Simulation summary

Task: estimate the DFT (r2SCAN) result for HfIr₄Zn₂Ga (P4/mmm, no. 123).
Answer: imaginary dielectric function ε_2 (interband only) at 0.5 eV 23, imaginary dielectric function ε_2 (interband only) at 0.75 eV 19, imaginary dielectric function ε_2 (interband only) at 1 eV 16, imaginary dielectric function ε_2 (interband only) at 1.25 eV 16, imaginary dielectric function ε_2 (interband only) at 1.5 eV 18 and imaginary dielectric function ε_2 (interband only) at 2 eV 15

Task: estimate the DFT (r2SCAN) result for SrCa₃Au₂ (Pmc2₁, no. 26).
Answer: imaginary dielectric function ε_2 (interband only) at 3 eV 2.4 and imaginary dielectric function ε_2 (interband only) at 5 eV 5.0

Task: estimate the DFT (r2SCAN) result for Sc₇Bi (Fm3̄m, no. 225).
Answer: imaginary dielectric function ε_2 (interband only) at 3 eV 8.6 and imaginary dielectric function ε_2 (interband only) at 5 eV 5.9

Task: estimate the DFT (r2SCAN) result for MgCoAl₃ (Pnma, no. 62).
Answer: imaginary dielectric function ε_2 (interband only) at 3 eV 17 and imaginary dielectric function ε_2 (interband only) at 5 eV 6.4

Task: estimate the DFT (r2SCAN) result for Ca₂Ir₂In₃Ge (Cm, no. 8).
Answer: imaginary dielectric function ε_2 (interband only) at 0.5 eV 54, imaginary dielectric function ε_2 (interband only) at 0.75 eV 34, imaginary dielectric function ε_2 (interband only) at 1 eV 27, imaginary dielectric function ε_2 (interband only) at 1.25 eV 22, imaginary dielectric function ε_2 (interband only) at 1.5 eV 21 and imaginary dielectric function ε_2 (interband only) at 2 eV 13

Task: estimate the DFT (r2SCAN) result for Ta5W (P4/mmm).
Answer: imaginary dielectric function ε_2 (interband only) at 0.5 eV 84, imaginary dielectric function ε_2 (interband only) at 0.75 eV 30, imaginary dielectric function ε_2 (interband only) at 1 eV 12, imaginary dielectric function ε_2 (interband only) at 1.25 eV 7.7, imaginary dielectric function ε_2 (interband only) at 1.5 eV 8.3 and imaginary dielectric function ε_2 (interband only) at 2 eV 12

Task: estimate the DFT (r2SCAN) result for TaNbGe (Pnma, no. 62).
Answer: imaginary dielectric function ε_2 (interband only) at 3 eV 16 and imaginary dielectric function ε_2 (interband only) at 5 eV 11

Task: estimate the DFT (r2SCAN) result for CaGaSn₂ (I4/mmm, no. 139).
Answer: imaginary dielectric function ε_2 (interband only) at 0.5 eV 72, imaginary dielectric function ε_2 (interband only) at 0.75 eV 32, imaginary dielectric function ε_2 (interband only) at 1 eV 26, imaginary dielectric function ε_2 (interband only) at 1.25 eV 29, imaginary dielectric function ε_2 (interband only) at 1.5 eV 35 and imaginary dielectric function ε_2 (interband only) at 2 eV 39